Computed values

Formula, Space group, Case, Functional, Remark, Result
monoclinic UTl2KCl6, "C2/m, No. 12", -, r2SCAN+U shifted to the HSE06 gap, -, refractive index extrapolated to infinite wavelength 1.79; ε_∞ 3.21; real part of the complex refractive index at 589 nm 1.85; long-wavelength refractive-index anisotropy 0.022; birefringence at 589 nm 0.024; direct absorption edge (α = 1 μm⁻¹) 2.85 eV
Ge2SSe, -, 2D sheet, PET-OMat-S (machine-learned potential), doubtful: it relaxed to a cell whose proportions differ from the given one's by over 8%, heat of formation -0.22 eV per atom
ScSb3Te6, R-3m, -, r2SCAN+rVV10, -, calculated minimum vertical band gap in the presence of SOC 0.69 eV
hexagonal Pb3NiEr5, "P6_3/mcm, No. 193", -, r²SCAN, -, Fermi-level density of states 0.71 per eV per atom
rhombohedral ZrY3K3S8, "R-3m, No. 166", -, r2SCAN+rVV10, -, potassium electric field gradient (V_zz) -2.01 ×10²¹ V/m²; asymmetry parameter of the electric field gradient at K 0.26; unsigned quadrupole coupling constant (QCC) of K 2.93 MHz; K NQR frequency ν_NQR (highest line) 1.48 MHz; yttrium electric field gradient (V_zz) 2.54 ×10²¹ V/m²; asymmetry parameter of the electric field gradient at Y 0.17
tetragonal Tl2NaRbBr8, "I-4, No. 82", -, r2SCAN+rVV10, -, electron DOS effective mass 0.47 m0; effective density of states in the conduction band at 300 K 8.2e+18 per cm³; energy distance from the lowest conduction band to the next 0.86 eV; m_h* 4.0 m0; m_dh* 7.7 m0; valence-band effective DOS at 300 K 5.4e+20 per cm³
InGa3P2Sb2, P-4m2, -3% biaxial strain in the (001) plane, GGA-PBEsol, without LO-TO splitting, top zone-centre optical mode 337 cm^-1
FeRuIrSi, F-43m, -, r²SCAN, -, density ρ 12.1 g cm⁻³